Computed values

1. tetragonal intermetallic VPd$_{7}$ in I4/mmm, no. 139: PET-OMAD-S (machine-learned potential) unit cell volume 228.4 Å³, number of formula units Z 2
2. monoclinic RbCrUO$_{6}$ (rubidium chromium uranium oxide) in P2$_{1}$/c, no. 14: r2SCAN+U unit cell volume 587.5 Å³, number of atoms in the cell 36
3. orthorhombic LiNO2 in Imm2: SevenNet-l3i5 (machine-learned potential) unit cell volume (Z = 2) 86.56 Å³, volume per atom 10.82 Å³
4. cubic PtSi$_{2}$ (platinum silicide) in Fm$\bar{3}$m, no. 225: r²SCAN unit cell volume 191.6 Å³, number of atoms in the cell 12
5. cubic Ag$_{2}$O$_{4}$S in Fd$\bar{3}$m, no. 227: r²SCAN unit cell volume 698.9 Å³, number of atoms in the cell 56
6. Sr4SbTe2Cl in I4/mmm: PBEsol volume of the unit cell 557.1 Å³, number of formula units Z 2, volume per atom 34.82 Å³
7. rock-salt MgS in Fm$\bar{3}$m, no. 225: PBE unit cell volume (8 atoms) 142.9 Å³
8. tetragonal ordered Ga$_{0.625}$Al$_{0.375}$As in P$\bar{4}$, no. 81: HSEsol unit-cell volume (16 atoms) 358.2 Å³
9. rhombohedral Ag$_{2}$Bi$_{4}$Se$_{7}$ (silver bismuth selenide) in R$\bar{3}$m, no. 166: r2SCAN+D4 unit cell volume (hexagonal axes, 39 atoms) 1042 Å³
10. α-MnS in Fm$\bar{3}$m, no. 225: RPBE cell volume V 141.3 Å³, number of formula units Z 4, volume per atom 17.66 Å³
11. InSiTe3 in P-31m: HSE06+D3 cell volume (Z = 2) 314.3 Å³, volume per atom 31.43 Å³
12. half-Heusler AsLiZn in F$\bar{4}$3m, no. 216: PBE cell volume V (12 atoms) 213.0 Å³, volume per atom 17.75 Å³
13. hexagonal BaMgOS in P6$_{3}$mc, no. 186: SevenNet-l3i5 (machine-learned potential) unit cell volume 185.7 Å³, number of formula units Z 2
14. cubic GeS in P2$_{1}$3, no. 198: HSE06 conventional cell volume (8 atoms) 184.7 Å³, volume per atom 23.09 Å³
15. La3Mn2Fe3O12 in R3: PBE+U volume of the conventional unit cell (hexagonal axes, 60 atoms) 717.0 Å³
16. hexagonal LaZnGe (lanthanum zinc germanide) in P6/mmm, no. 191: PBEsol cell volume 134.1 Å³, number of formula units Z 2